First-principles data

Task: estimate the DFT (PBE) result for V6Ag6Zn (R-3m, #166).
Answer: magnetic moment 0.00 μB per formula unit

Task: estimate the DFT (r2SCAN) result for Na2NiRuAs2 (P21/m, #11) (remark: the magnetic order is undecided).
Answer: magnetic moment 0.00 μB per formula unit

Q: What does DFT (r2SCAN) give for MnRh2Pt6 (C2/m, #12) (remark: not the ground state)?
A: The magnetic moment is 4.55 μB per formula unit.

Task: estimate the r2SCAN+U result for lithium nickel vanadate (P4122, #91) (remark: the magnetic order is undecided).
Answer: magnetic moment 2.00 μB per formula unit

Q: What does DFT (r2SCAN) give for YZr3N4 (Pm-3m, #221)?
A: The magnetic moment is 0.00 μB per formula unit.

Q: What does DFT-LDA give for Y6RuO12 (R-3, #148)?
A: The magnetic moment is 2.00 μB per formula unit.

Q: What does DFT (r2SCAN) give for Ag4Al2Si3O10 (Pmm2, #25)?
A: The magnetic moment is 0.00 μB per formula unit.

Q: What does DFT (r2SCAN) give for Pt2Zr5N4 (P-3m1, #164)?
A: The magnetic moment is 0.00 μB per formula unit.

Task: estimate the hybrid DFT (HSE06) result for LiNiMnO4 (Imma, #74).
Answer: magnetic moment 4.00 μB per formula unit

Task: estimate the r2SCAN+rVV10 result for Mg4PoSe3 (P-6m2, #187).
Answer: magnetic moment 0.00 μB per formula unit

Task: estimate the DFT (r2SCAN) result for Ni2Pd4Co3In3 (P3m1, #156) (remark: another spin order may be lower).
Answer: magnetic moment 6.38 μB per formula unit

Q: What does hybrid DFT (HSE06) give for SrGe(BO3)2 (R-3, #148)?
A: The magnetic moment is 0.00 μB per formula unit.